AsGaGe2Si4 (I-42m)
functional: r2SCAN meta-GGA
volume: 21 Å³/atom

La2Sc3P4As (Imm2), +0.8% biaxial strain in the (010) plane
functional: r2SCAN meta-GGA
volume: 23 Å³/atom

lead niobium oxide PbNb2O6 (C2/m)
functional: r2SCAN meta-GGA
formation energy: -2.6 eV/atom

Co-Ir compound Co5Ir (P-62m)
functional: r2SCAN meta-GGA
net magnetic moment: 1.6 μB/atom

ordered Sr0.75Ca0.25S (P4/mmm), T = 600 K
functional: r²SCAN+rVV10
median free path (heat carriers): 22 nm
median speed (heat carriers): 2.8 km/s
median lifetime (heat carriers): 7.7 ps

bismuth neptunium oxide Bi6NpO12 (R-3)
functional: r²SCAN+U
site moments (Np): 1.07 μB

calcium bismuth telluride CaBi2Te4 (R-3m)
functional: r²SCAN + spin-orbit coupling
remark: The undoped crystal's own electrons and holes change the coefficient by 10 μV/K or more up to 10¹⁸ per cm³ at 300 K, up to 10¹⁹ at 600 K and up to 10²⁰ at 900 K, and the second set's often at heavier doping and lower temperature too. Those values, of which some even have their sign reversed, hang on the gap, and on giving electrons and holes the same relaxation time. r2SCAN usually makes a gap too narrow. HSE06 gives these bands a gap of 0.16 eV
undoped conductivity over relaxation time (300 K): 0.21 ×10¹⁸ per Ω m s
undoped conductivity over relaxation time (600 K): 1.0 ×10¹⁸ per Ω m s
undoped conductivity over relaxation time (900 K): 2.1 ×10¹⁸ per Ω m s

Ba8Ag2In3 (Cmmm)
functional: r2SCAN meta-GGA
site moments (Ag): 0.05 μB

ScRhPtSn (I-4m2)
functional: r²SCAN+rVV10
formation energy: -1.0 eV/atom

CuAu-ordered In0.5Al0.5As, substitutional Mg impurity at the In site
functional: HSE06 hybrid DFT
transition level above valence band (0/-1): 0.04 eV
transition level below conduction band (0/-1): 1.49 eV

Li3NbO4 (I-43m)
functional: MGGAC
median energy of the optical transitions: 9.456 eV

Ta-W compound Ta3W2 (I4/mmm)
functional: revTPSS
remark: doubtful: it includes the strain energy of another functional's geometry
formation energy: -0.1 eV/atom